Calculated properties

At the HSE06 level, tetrapalladium sulfide (Pd4S) (P-42_1c) shows a softest optical mode frequency at q = 0 (negative if unstable) of 36.52 cm-1. According to r²SCAN, Sn2SiGe4C (Pm) has a mean nearest-neighbor distance d_NN(Ge) of 2.329 Å and a mean nearest-neighbor distance d_NN(Si) of 1.938 Å. At the r²SCAN level, a (0001)-oriented surface of AlV3C2 (P6_3/mmc) shows a surface energy σ of 2.4 J m-2. At the r²SCAN level, Al5Cu3Ba2 (Ibam) shows a real part of the dielectric function at 633 nm of -6.1 and an imaginary relative permittivity (2nk) at 633 nm of 14. At the r²SCAN level, AgPd5Sb (P4/mmm) shows a main component V_zz of the EFG tensor at Sb of -5.08 ×10²¹ V/m², a η of the EFG at Sb of 0.00, an absolute value of eQV_zz/h at the antimony nucleus of 66.7 MHz and a max. NQR freq. (Sb) of 20.0 MHz.